First-principles data

Formula, Space group, Theory, Remark, Result
Sr4Au2N, "I4/mmm, tetragonal", r2SCAN, -, cell volume (Z = 2) 412.7 Å³
NbOBrF2, "P21, monoclinic", r²SCAN+rVV10, -, volume of the unit cell 224.1 Å³; number of formula units Z 2; volume per atom 22.41 Å³
Ca5PN5, "Pbcm, orthorhombic", r2SCAN, -, unit cell volume (44 atoms) 639.3 Å³
Mg2ZnCoF8, "P-1, triclinic", r2SCAN, -, unit cell volume 133.8 Å³; number of formula units Z 1
YFeC2, P4/nmm, r2SCAN, doubtful, unit cell volume (Z = 2) 94.57 Å³
LiS, "P63/mmc, hexagonal", MACE-MPA-0 (machine-learned potential), -, unit cell volume 131.5 Å³; number of atoms in the cell 8
In2SnSi3O11, "P1, triclinic", r²SCAN+rVV10, -, unit cell volume (Z = 1) 236.6 Å³
Ba2PdAu3Ga4, P-4m2, r2SCAN, -, cell volume 224.3 Å³; number of atoms in the cell 10
PtS2Cl2, "C2/m, monoclinic", HSE06+D3, -, volume of the unit cell 211.5 Å³; number of atoms in the cell 10
RbLiAgCl3, "Cc, monoclinic", HSE06, -, unit cell volume 707.5 Å³; number of formula units Z 4
SrCP2, "R-3m, rhombohedral", PET-OMAD-S (machine-learned potential), -, "conventional cell volume (hexagonal axes, 12 atoms) 357.2 Å³; volume per atom 29.76 Å³"
RuPt2Au, R-3m, PET-OMAD-S (machine-learned potential), -, "unit cell volume (hexagonal axes, 12 atoms) 180.4 Å³"
Y2ScZn3, "P4/mmm, tetragonal", PET-OMAD-S (machine-learned potential), -, unit cell volume (Z = 1) 122.9 Å³
HfSnO4, "P-4m2, tetragonal", WC, -, unit cell volume 67.30 Å³; number of formula units Z 1
NaP3O8, "C2/m, monoclinic", r2SCAN, -, conventional cell volume 261.6 Å³; number of atoms in the cell 24; volume per atom 10.90 Å³
Y8Al, "I4/mmm, tetragonal", PET-OMat-S (machine-learned potential), -, unit cell volume 543.4 Å³; number of formula units Z 2